| formula | symmetry | case | theory | remark | result |
|---|---|---|---|---|---|
| gallium nitride | - | C_N–Li_i | HSE | shallow levels aren't counted | maximum stable defect charge q 1 e; lowest stable net charge 0 e |
| aluminum nitride | - | Ti_Al–Zr_Al | HSE | shallow levels aren't counted | maximum stable defect charge q 2 e; lowest stable net charge -2 e |
| sapphire (alumina) | - | La_Al–Y_Al | HSE | shallow levels aren't counted | maximum stable defect charge q 2 e |
| rutile GeO2 | P42/mnm | Ga on Ge's site next to Ga on Ge's site | HSE | shallow levels aren't counted | maximum stable defect charge q 0 e; lowest stable net charge -2 e |